First-principles data

[DFT-r2SCAN] Li2Mg2In (space group R-3m): mean atomic volume = 19.6 Å3/atom